## full-Heusler Co2CrAl (110), Co2CrAl termination above Co2CrAl
r2SCAN meta-GGA results
E_surf: 2.63 J/m2